Calculations on CePt2Si2 (P4/nmm, no. 129) with r2SCAN meta-GGA yield a total magnetic moment per formula unit of 0.00 μB. With r²SCAN+rVV10, we obtain for Ba4O3 (R-3m, no. 166) a total magnetic moment per formula unit of 0.00 μB. With DFT (PBE), we obtain for Cs3Tl2InBi2 (Cmcm, no. 63) a total magnetic moment per formula unit of 0.00 μB. Calculations on Y2NF2 (P-3m1, no. 164) with r²SCAN+rVV10 yield a total magnetic moment per formula unit of 0.00 μB. With DFT (PBEsol), we obtain for BaRu2SnO6 (P4/mmm, no. 123) (remark: another spin order may be lower) a total magnetic moment per formula unit of 2.31 μB. With r²SCAN+rVV10, we obtain for Ag15In8Ga8MoTe16Se16 (P2, no. 3) (remark: the magnetic order is undecided) a total magnetic moment per formula unit of 0.00 μB. Calculations on V4Sb2H (I4/mmm, no. 139) with r2SCAN meta-GGA yield a total magnetic moment per formula unit of 0.00 μB. With r2SCAN meta-GGA, we obtain for Y7Pt3 (P6_3mc, no. 186) a total magnetic moment per formula unit of 2.46 μB. Calculations on PrPt3 (Pm-3m, no. 221) with r2SCAN meta-GGA (remark: 4f moments left out) yield a total magnetic moment per formula unit of 0.00 μB. Calculations on Ni4Co (I4/m, no. 87) with WC yield a total magnetic moment per formula unit of 4.14 μB. With r²SCAN+rVV10, we obtain for LiI (lithium iodide) (Fm-3m, no. 225) a total magnetic moment per formula unit of 0.00 μB. Calculations on AgBiW2O8 (silver bismuth tungstate) (I-4, no. 82) with r2SCAN meta-GGA yield a total magnetic moment per formula unit of 0.00 μB. With r²SCAN+rVV10, we obtain for CsLa2Ti6Bi10 (Fmmm, no. 69) (remark: the magnetic order is undecided) a total magnetic moment per formula unit of 0.61 μB. Calculations on InVO2F4 (P-1, no. 2) with r²SCAN+rVV10 yield a total magnetic moment per formula unit of 0.00 μB. Calculations on ScPS4 (scandium thiophosphate) (P-1, no. 2) with r²SCAN+rVV10 yield a total magnetic moment per formula unit of 0.00 μB. Calculations on GdLu7Mo12O48 (P1, no. 1) with r2SCAN meta-GGA (remark: the magnetic order is undecided) yield a total magnetic moment per formula unit of 7.00 μB. Calculations on Al16C8SeS7 (I-4, no. 82) with r²SCANh yield a total magnetic moment per formula unit of 0.00 μB. With r2SCAN meta-GGA, we obtain for oP10-chromium tetraboride a total magnetic moment per formula unit of 0.00 μB. With r2SCAN meta-GGA, we obtain for CaBi2SiO6 (P212121) a total magnetic moment per formula unit of 0.00 μB. Calculations on Cs2CdSe2 (Ibam) with r²SCAN+rVV10 yield a total magnetic moment per formula unit of 0.00 μB. With r²SCAN+rVV10, we obtain for LiAsF6 (lithium hexafluoroarsenate) (R-3, no. 148) a total magnetic moment per formula unit of 0.00 μB. Calculations on Hg3Al2Cl8 (P-1, no. 2) with r²SCAN+D4 yield a total magnetic moment per formula unit of 0.00 μB. With DFT-LDA, we obtain for Rh3P2 (P-4m2, no. 115) a total magnetic moment per formula unit of 0.00 μB. With r2SCAN meta-GGA, we obtain for Ge2As2S7 (Pna2_1, no. 33) a total magnetic moment per formula unit of 0.00 μB.